CdTi3C2 MAX phase, element: Cd, at: M by r2SCAN, harmonic, at constant volume -> r2SCAN harmonic phonon heat capacity at 298 K 114.0 J/(mol K)
PbSrGeO4 (P2_12_12_1) by r2SCAN, harmonic, at constant volume -> r2SCAN harmonic phonon heat capacity at 298 K 140.7 J/(mol K)
sodium metatantalate (NaTaO3) (R3c) by r2SCAN, harmonic, at constant volume -> r2SCAN harmonic phonon heat capacity at 298 K 99.0 J/(mol K)
Zr6ZnN4 (Cmcm) by r2SCAN, harmonic, at constant volume -> r2SCAN harmonic phonon heat capacity at 298 K 230 J/(mol K)
molybdenum(IV) oxide (MoO2) (Pnma) by r2SCAN, harmonic, at constant volume -> r2SCAN harmonic phonon heat capacity at 298 K 52.8 J/(mol K); vs experimental value: MoO2 (P21/c): heat capacity = 56 J/(mol K) (298 K)
Al4GeSb2Te (I-42m) by r2SCAN+rVV10, harmonic, at constant volume -> r2SCAN harmonic phonon heat capacity at 298 K 180.8 J/(mol K)
Sr2OCN2 (R-3m) by r2SCAN, harmonic, at constant volume -> r2SCAN harmonic phonon heat capacity at 298 K 114.6 J/(mol K)
Cs2HgSiTe4 (C2) by r2SCAN+rVV10, harmonic, at constant volume -> r2SCAN harmonic phonon heat capacity at 298 K 192.8 J/(mol K)
W2Si (I4/mcm) by r2SCAN, harmonic, at constant volume -> r2SCAN harmonic phonon heat capacity at 298 K 66.0 J/(mol K)
scandium monogermanide (ScGe) (Cmcm) by r2SCAN, harmonic, at constant volume -> r2SCAN harmonic phonon heat capacity at 298 K 46.4 J/(mol K)
MgBaO2 (P3_121) by r2SCAN, harmonic, at constant volume -> r2SCAN harmonic phonon heat capacity at 298 K 82.0 J/(mol K)
AgCu2PSe4 (I-42m) by r2SCAN, harmonic, at constant volume -> r2SCAN harmonic phonon heat capacity at 298 K 188.0 J/(mol K)